First-principles data

DFT-PBE predicts that NiKIO6 (P312) has an average volume per atom of 15.0 A^3/atom.

DFT (r2SCAN) gives CsSrBi (P4/nmm) an average volume per atom of 50.6 A^3/atom.